Computed values

Calculations on Ga7Co3 in Im-3m with r2SCAN yield a unit cell volume of 587.2 Å³ and a number of atoms in the cell of 40.

Calculations on CuCeSrSe2S in Cmcm with r2SCAN+rVV10 yield a volume of the conventional unit cell of 585.1 Å³ and a number of formula units Z of 4.

With PET-OMAD-S (machine-learned potential), we obtain for Zn2CuTa in P4/mmm a unit-cell volume of 55.57 Å³ and a number of atoms in the cell of 4.

With r2SCAN, we obtain for Zn3HfMg2 in P4/mmm a conventional cell volume (6 atoms) of 103.8 Å³.